Compound  Symmetry  Functional  Remark  Result
Cd3Mn2SeTe4  I-4m2  CAM-B3LYP  not the ground state  volume of the unit cell (20 atoms) 660.4 Å³
Rh6W7  R-3m  SevenNet-0 (machine-learned potential)  -  volume of the unit cell (hexagonal axes, 39 atoms) 609.5 Å³
Ga5Sb4Bi  R3m  DFT-PBE  -  volume of the unit cell (hexagonal axes) 920.8 Å³; number of formula units Z 3; volume per atom 30.69 Å³
strontium diazenide (SrN2)  I4/mmm  PBEsol+D3(BJ)  -  volume of the unit cell (Z = 2) 86.27 Å³
AlTaN2O  Fmmm  DFT-PBEsol  -  volume of the unit cell 472.7 Å³; number of atoms in the cell 40; volume per atom 11.82 Å³
hafnium oxide (HfO2)  Pmn21  DFT (LDA)  -  volume of the unit cell 64.07 Å³; number of atoms in the cell 6
Ag3AuAl2  Amm2  DFT-PBEsol  -  volume of the unit cell 192.0 Å³; number of formula units Z 2
B2Ir2Sn  I4/mmm  DFT (LDA)  -  volume of the unit cell 126.5 Å³; number of formula units Z 2
Sn2ZrS3Te3  P3m1  rev-vdW-DF2  -  volume of the unit cell 243.6 Å³; number of formula units Z 1
OSc2Zr  P63/mmc  DFT-r2SCAN  -  volume of the unit cell (Z = 2) 139.3 Å³
AsGa2AlN4  Pm  PET-OMAD-S+D3(BJ) (machine-learned potential)  -  volume of the unit cell 92.16 Å³; number of atoms in the cell 8; volume per atom 11.52 Å³
Ti4MoWP4  P4/m  BLYP  -  volume of the unit cell (10 atoms) 150.3 Å³; volume per atom 15.03 Å³
Hf3Zr3RhSb2  P-62m  DFT-r2SCAN  -  volume of the unit cell (9 atoms) 192.6 Å³
LiNa3Te2  P-4m2  BLYP  -  volume of the unit cell 189.9 Å³; number of formula units Z 1
MnP-type rhodium germanide  -  DFT-PBE  -  volume of the unit cell 123.8 Å³; number of formula units Z 4
Au3CuIr2Ni10  Pmmm  DFT-PBEsol  -  volume of the unit cell 195.5 Å³; number of atoms in the cell 16
antimony selenobromide (SbSeBr)  Pnma  vdW-DF-cx  -  volume of the unit cell (12 atoms) 337.3 Å³
Au3Ba2LaO6  P4/mmm  DFT-PBEsol  -  volume of the unit cell 211.0 Å³; number of formula units Z 1
TlSe-type thallium indium diselenide  -  SevenNet-l3i5 (machine-learned potential)  -  volume of the unit cell (Z = 4) 478.7 Å³
Ru3Ti2Zr  P4/mmm  OFR2  -  volume of the unit cell 91.08 Å³; number of atoms in the cell 6; volume per atom 15.18 Å³
NbSSe  P3m1  rVV10  -  volume of the unit cell (12 atoms) 259.1 Å³
α-manganese sulfide  -  DFT (LDA)  -  volume of the unit cell (8 atoms) 110.6 Å³
Ag2Ti  Cmcm  DFT-r2SCAN  not the ground state  volume of the unit cell 202.0 Å³; number of atoms in the cell 12; volume per atom 16.84 Å³
Br6Li3Na2Tl  C2/m  r2SCAN+rVV10  -  volume of the unit cell (24 atoms) 595.0 Å³